Pt3PdCoNiSi6 (space group Pm, No. 6)
functional: DFT-HSE06
conventional cell volume (Z = 1): 158.6 Å³
volume per atom: 13.22 Å³

Y2ZnIn (space group P4/mmm, No. 123)
functional: BEEF-vdW
unit-cell volume: 99.68 Å³
number of atoms in the cell: 4

Cu3NiAl8 (space group Pm-3m, No. 221)
functional: DFT-PBEsol
unit cell volume (Z = 1): 185.5 Å³
volume per atom: 15.46 Å³

TaNSe (space group P2_1/c, No. 14)
functional: DFT (LDA)
cell volume (Z = 4): 169.3 Å³

double perovskite Sr2ScNbO6 (space group P2_1/c, No. 14)
functional: DFT-r2SCAN
volume of the unit cell: 261.9 Å³
number of atoms in the cell: 20

Li3BiCuO5 (space group P-1)
functional: DFT-r2SCAN
unit-cell volume (Z = 2): 201.0 Å³

La2CoSi (space group P2_1/m, No. 11)
functional: DFT-r2SCAN
unit cell volume (8 atoms): 202.2 Å³

Sn3AsTe2 (space group P-3m1, No. 164)
functional: DFT-PBEsol
cell volume (Z = 1): 168.2 Å³
volume per atom: 28.04 Å³

Sr2IrPtN2 (space group Pmmm, No. 47)
functional: DFT-PBEsol
unit cell volume: 109.3 Å³
number of formula units Z: 1

Cu8Zn (space group I4/mmm, No. 139)
functional: DFT-r2SCAN
unit cell volume (Z = 2): 209.7 Å³

NbMoN2 (space group Pmc2_1, No. 26)
functional: r2SCAN+D3(BJ)+SOC
unit cell volume: 82.78 Å³
number of atoms in the cell: 8

ramsdellite TiO2
functional: DFT-HSE06
unit-cell volume (Z = 4): 136.3 Å³

Hf2MnCo3 (space group R-3m, No. 166)
functional: DFT-PBEsol
unit cell volume (hexagonal axes, Z = 3): 237.1 Å³

MgLu3O (space group Pm-3m, No. 221)
functional: SCAN+rVV10
unit cell volume (Z = 1): 99.36 Å³
volume per atom: 19.87 Å³

4H-ZnS (space group P63mc)
functional: r2SCANh
conventional cell volume (Z = 4): 156.7 Å³

Sc3InAl2N6 (space group P4mm, No. 99)
functional: PET-MAD-S 1.6 (machine-learned potential)
unit cell volume: 127.6 Å³
number of formula units Z: 1

Ti4NiAl5 (space group P4/mmm, No. 123)
functional: vdW-DF-C09
volume of the conventional unit cell (10 atoms): 151.6 Å³

Na2LaSbTe2S2 (space group P2/m, No. 10)
functional: DFT-PBEsol
unit cell volume (8 atoms): 228.2 Å³
volume per atom: 28.52 Å³

Li2MgI4 (space group C2/m)
functional: DFT-r2SCAN
cell volume V (Z = 2): 468.7 Å³
volume per atom: 33.48 Å³

InGa2Sb3 (space group I-4m2, No. 119)
functional: r2SCAN+D3(BJ)
unit cell volume: 364.8 Å³
number of atoms in the cell: 12

NbH (space group Cmme, No. 67)
functional: DFT-r2SCAN
conventional cell volume (8 atoms): 83.52 Å³

Pb2SnZnTe4 (space group Pm, No. 6)
functional: optB88-vdW
unit cell volume (Z = 1): 303.1 Å³

KNaMn2O3 (space group P2_12_12_1, No. 19)
functional: PBE+U
conventional cell volume (Z = 4): 431.8 Å³

Sr2PtLi (space group R3m, No. 160)
functional: DFT-PBEsol
unit cell volume (hexagonal axes, Z = 3): 377.3 Å³